Calculated properties

GaAlAsSb (space group R3m)
functional: HSE06@PBE
calculated bandgap energy: 1.03 eV